formula & symmetry & case & functional & uniaxial stress, positive in tension [GPa] \\
\hline
Cu2CdSiSSe3 & Cm & uniaxial strain ∥ [100]: -1.6% & TM & -0.980 \\